Computed values

Task: estimate the BEEF-vdW result for NiPdAu2Sn8 (I4/mmm).
Answer: formation energy -0.14 eV per atom

Task: estimate the r²SCAN result for delta′-LiAl3 (Pm-3m).
Answer: formation energy -0.08 eV per atom

Q: What does PET-OMat-S (machine-learned potential) give for CoNiVSi3 (cobalt nickel vanadium silicide) (#24)?
A: The formation energy is -0.43 eV per atom.

Task: estimate the PET-OMAD-S (machine-learned potential) result for copper gallium sulfide (#9).
Answer: formation energy -0.62 eV per atom